Calculated properties

With r2SCAN, we obtain for Nd2HfS5 (Pnma) (at 600 K) a 3rd-order/2nd-order force ratio in percent for thermal displacements with classical statistics of 22, a percent 4-phonon contribution to τ⁻¹ of heat-carrying phonons of 6 and a percentage contribution of tunneling to thermal conductivity of 21.
Calculations on the (10-110) facet of PbSb2Te4 (R-3m) (Te-terminated, with Sb beneath, from the bulk band edges) with HSE06 yield a surface ionization potential of 4.6 eV.